Calculations on Ta3Mo5 (P-4m2) with r²SCAN yield a volume of the conventional unit cell (Z = 1) of 131.1 Å³. With r²SCAN, we obtain for Ni₄Fe₃Si (I4/mmm, No. 139) a unit cell volume (Z = 2) of 177.1 Å³. With r²SCAN, we obtain for Ir₂Os₇Mo₆N₃ (P6̄2m, No. 189) a conventional cell volume (Z = 1) of 232.9 Å³. With r2SCAN+rVV10, we obtain for ScAl3Te6 (P-31c) a unit cell volume of 772.4 Å³ and a number of atoms in the cell of 20.